DFT (r2SCAN) predicts that WNb2CN2 (P-6m2) has a cell volume (6 atoms) of 64.97 Å³.

revTPSS predicts that cubic CaNiH3 (Pm-3m) has a cell volume of 43.30 Å³ and a number of formula units Z of 1.

r2SCAN+rVV10 predicts that orthorhombic NiAlAsSe (Pmmn) has a cell volume (8 atoms) of 167.6 Å³.

DFT-PBEsol predicts that rhombohedral CoNi3Ge4 (R3) has a cell volume (hexagonal axes) of 297.9 Å³ and a number of formula units Z of 3.

DFT-PBE gives LiPC2O6 (R32) a cell volume (hexagonal axes) of 307.7 Å³ and a number of formula units Z of 3.

DFT-PBEsol gives BiCo2O6 (P-31m) a cell volume (9 atoms) of 96.30 Å³.

r2SCAN+rVV10 gives orthorhombic Ga2Te5 (digallium pentatelluride) (Cmc21) a cell volume of 908.7 Å³ and a number of formula units Z of 4.

DFT-PBEsol predicts that orthorhombic AlVO4 (aluminium orthovanadate) (Cmcm) has a cell volume (24 atoms) of 258.9 Å³ and a volume per atom of 10.79 Å³.

HISS gives tetragonal Nb3Ru4Al (I4/mmm) a cell volume (Z = 2) of 236.9 Å³.

DFT-PBEsol gives orthorhombic Ag2S3 (Fdd2) a cell volume of 891.5 Å³, a number of atoms in the cell of 40 and a volume per atom of 22.29 Å³.

DFT (r2SCAN) predicts that Sr-åkermanite (distrontium magnesium disilicate) has a cell volume (24 atoms) of 331.4 Å³.

DFT-PBEsol predicts that tetragonal Rb2K5BH4 (I-4m2) has a cell volume of 1049 Å³ and a number of atoms in the cell of 24.

SevenNet-l3i5 (machine-learned potential) gives Na2MgZrS4 (P2/m) a cell volume of 164.4 Å³ and a number of formula units Z of 1.

r2SCAN+rVV10 gives Ge2PtSe2S4 (Cm) a cell volume (Z = 2) of 373.9 Å³.

GFN1-xTB (tight binding) predicts that trigonal ordered In0.375Ga0.625P (P3m1) has a cell volume of 377.9 Å³, a number of atoms in the cell of 16 and a volume per atom of 23.62 Å³.

DFT (r2SCAN) gives triclinic K3Na3LiAl3Ge2O12 (P1) a cell volume (Z = 1) of 329.3 Å³.